Simulation summary

| Compound | Space group | Method | Result |
|---|---|---|---|
| CaFeV(P$_2$O$_7$)$_2$ | P1, No. 1 | r²SCAN+U | C24 6.3 GPa; C25 1.2 GPa; C26 11.3 GPa; C34 1.1 GPa; C35 5.6 GPa; C36 24.0 GPa |
| Ba$_2$Pd$_6$AgSb | C2/m, No. 12 | r²SCAN | reflectance at a wavelength of 450 nm 51 %; reflectance at a wavelength of 550 nm 53 %; reflectance at a wavelength of 633 nm 52 %; reflectance at a wavelength of 650 nm 52 % |